With r²SCAN, we obtain for Na2Cu(OH)4 (Pna21) a volume of the unit cell (44 atoms) of 396.4 Å³.
Calculations on Ca₂O₂PbSnSr₄ (Cmmm) with r2SCAN+rVV10 yield a unit-cell volume of 509.4 Å³ and a number of formula units Z of 2.